| Crystal | Symmetry | Functional | Result |
|---|---|---|---|
| MnRh6Pd | P4/mmm, #123 | DFT (r2SCAN) | Mn 3d electron count per atom (filled states) 5.5; EF-referenced center of mass of the occupied Mn 3d partial DOS -2.94 eV; Rh 4d electron count per atom (filled states) 8.2; EF-referenced center of mass of the occupied Rh 4d partial DOS -2.82 eV; Pd 4d electron count per atom (filled states) 9.1; EF-referenced center of mass of the occupied Pd 4d partial DOS -3.49 eV |
| ZnNi2TeO6 | Pnnm, #58 | r2SCAN+U | Zn 3d electron count per atom (filled states) 9.9; occupied Zn 3d band center relative to the valence band maximum -5.48 eV; Ni 3d electron count per atom (filled states) 8.2; occupied Ni 3d band center relative to the valence band maximum -2.51 eV; Te 5s electron count per atom (filled states) 0.7; occupied Te 5s band center relative to the valence band maximum -10.02 eV |
| LaNiRh | P-6m2, #187 | DFT (r2SCAN) | Rh 4d electron count per atom (filled states) 8.4; EF-referenced center of mass of the occupied Rh 4d partial DOS -2.27 eV |
| Li2SeO4 | R-3 | DFT (r2SCAN) | Se 4p electron count per atom (filled states) 1.4; occupied Se 4p band center relative to the valence band maximum -5.09 eV; O 2p electron count per atom (filled states) 5.0; occupied O 2p band center relative to the valence band maximum -1.93 eV |
| Ca2Yb(BO3)2 | C2/m | DFT (r2SCAN) | Yb 5d electron count per atom (filled states) 1.0; EF-referenced center of mass of the occupied Yb 5d partial DOS -7.52 eV; EF-referenced center of mass of the occupied Yb 4f partial DOS -0.14 eV; B 2p electron count per atom (filled states) 1.1; EF-referenced center of mass of the occupied B 2p partial DOS -8.72 eV |
| TaNbNi4Ir2 | Amm2 | DFT (r2SCAN) | Ir 5d electron count per atom (filled states) 7.9; EF-referenced center of mass of the occupied Ir 5d partial DOS -3.87 eV |
| Ag2In2SeS3 | C2, #5 | r2SCAN+rVV10 | Ag 4d electron count per atom (filled states) 9.8; occupied Ag 4d band center relative to the valence band maximum -3.05 eV; In 5s electron count per atom (filled states) 1.0; occupied In 5s band center relative to the valence band maximum -6.69 eV; In 5p electron count per atom (filled states) 1.5; Se 4p electron count per atom (filled states) 4.7 |
| Nb3CTe3 | P21/m, #11 | DFT (r2SCAN) | Nb 4d electron count per atom (filled states) 4.2; EF-referenced center of mass of the occupied Nb 4d partial DOS -3.04 eV; C 2p electron count per atom (filled states) 3.2; EF-referenced center of mass of the occupied C 2p partial DOS -4.56 eV; Te 5s electron count per atom (filled states) 1.8; EF-referenced center of mass of the occupied Te 5s partial DOS -11.66 eV |
| CeCoCd | Cmcm, #63 | DFT (r2SCAN) | Cd 4d electron count per atom (filled states) 9.9; EF-referenced center of mass of the occupied Cd 4d partial DOS -9.14 eV |
| C17H16BrNO | P21, #4 | r2SCAN+rVV10 | C 2p electron count per atom (filled states) 2.7; occupied C 2p band center relative to the valence band maximum -5.53 eV; H 1s electron count per atom (filled states) 0.7; occupied H 1s band center relative to the valence band maximum -6.27 eV; O 2p electron count per atom (filled states) 4.6; occupied O 2p band center relative to the valence band maximum -4.54 eV |
| Tb2Co2Al | Immm, #71 | DFT (r2SCAN) | Tb 5d electron count per atom (filled states) 2.3; EF-referenced center of mass of the occupied Tb 5d partial DOS -2.11 eV; Co 3d electron count per atom (filled states) 7.9; EF-referenced center of mass of the occupied Co 3d partial DOS -1.92 eV; Al 3p electron count per atom (filled states) 2.4; EF-referenced center of mass of the occupied Al 3p partial DOS -2.46 eV |
| Mg2MnGa3 | Cmcm, #63 | DFT (r2SCAN) | Mn 3d electron count per atom (filled states) 5.8; EF-referenced center of mass of the occupied Mn 3d partial DOS -2.54 eV; Ga 4s electron count per atom (filled states) 1.2; EF-referenced center of mass of the occupied Ga 4s partial DOS -6.65 eV; Ga 4p electron count per atom (filled states) 2.8; EF-referenced center of mass of the occupied Ga 4p partial DOS -3.61 eV |
| NiMn2Fe3(PO4)6 | P1, #1 | r2SCAN+U | P 3p electron count per atom (filled states) 1.0; occupied P 3p band center relative to the valence band maximum -5.30 eV; O 2p electron count per atom (filled states) 5.1; occupied O 2p band center relative to the valence band maximum -3.15 eV |
| CaLa2Pt | Cmcm, #63 | DFT (r2SCAN) | La 5d electron count per atom (filled states) 2.4; EF-referenced center of mass of the occupied La 5d partial DOS -1.52 eV; La 4f electron count per atom (filled states) 0.1; EF-referenced center of mass of the occupied La 4f partial DOS -1.87 eV; Pt 5d electron count per atom (filled states) 8.9; EF-referenced center of mass of the occupied Pt 5d partial DOS -3.46 eV |
| MgMn3Pd12 | P4/mmm | DFT (r2SCAN) | Mn 3d electron count per atom (filled states) 5.4; EF-referenced center of mass of the occupied Mn 3d partial DOS -2.93 eV; Pd 4d electron count per atom (filled states) 9.4; EF-referenced center of mass of the occupied Pd 4d partial DOS -2.66 eV |
| Fe3RhAs4 | Pm, #6 | DFT (r2SCAN) | Fe 3d electron count per atom (filled states) 6.8; EF-referenced center of mass of the occupied Fe 3d partial DOS -2.67 eV; Rh 4d electron count per atom (filled states) 8.3; EF-referenced center of mass of the occupied Rh 4d partial DOS -3.26 eV; As 4s electron count per atom (filled states) 1.7; EF-referenced center of mass of the occupied As 4s partial DOS -11.98 eV |